Simulation summary

Al4SeS3Cl4 in P3m1 / rev-vdW-DF2 / unit cell volume (12 atoms): 287.3 Å³
trigonal C6HfSi2Zr3 in P3m1, trigonal / r²SCAN / unit cell volume: 172.0 Å³ / number of formula units Z: 1 / volume per atom: 14.34 Å³
hexagonal B3Co3FeNi3 in P6_3mc, hexagonal / r²SCAN / unit cell volume (Z = 2): 181.4 Å³
cubic Cu3HfS4 in P-43m, cubic / mBEEF / unit cell volume (Z = 1): 174.5 Å³ / volume per atom: 21.82 Å³
cubic Cd3MnO4 in Pm-3m, cubic / PET-OMat-S (machine-learned potential) / unit cell volume: 105.4 Å³ / number of formula units Z: 1
monoclinic ClHg3I2P in Pm, monoclinic / GGA-PBEsol / unit cell volume: 221.7 Å³ / number of formula units Z: 1
orthorhombic AgCuS in Cmcm, orthorhombic / r²SCAN / unit cell volume (Z = 4): 220.0 Å³
Cs2AgTaSe4 in Fddd / r²SCAN / unit cell volume (64 atoms): 2321 Å³
monoclinic S4SnThTl2 in P2/m, monoclinic / GGA-PBEsol / unit cell volume (Z = 1): 215.7 Å³
triclinic KFe3O6·2H2O in P1, triclinic / r2SCAN+U / unit cell volume (Z = 1): 162.9 Å³ / volume per atom: 10.18 Å³
In2SbAs in P-4m2 / r2SCAN+rVV10 / unit cell volume (4 atoms): 125.3 Å³
orthorhombic Fe3Ga in Immm, orthorhombic / GGA-PBEsol / unit cell volume: 92.76 Å³ / number of atoms in the cell: 8 / volume per atom: 11.60 Å³
NaB3O5 in P21/c / optB86b-vdW / unit cell volume (Z = 12): 1198 Å³ / volume per atom: 11.09 Å³
orthorhombic In3NSb2 in Immm, orthorhombic / GGA-PBE / unit cell volume: 289.5 Å³ / number of atoms in the cell: 12
rhombohedral Al5As6In2P in R3m, rhombohedral / PET-OMAD-S (machine-learned potential) / unit cell volume (hexagonal axes): 1006 Å³ / number of atoms in the cell: 42
monoclinic Mn3O8S in P2, monoclinic / SevenNet-l3i5 (machine-learned potential) (remark: not the ground state) / unit cell volume: 119.4 Å³ / number of atoms in the cell: 12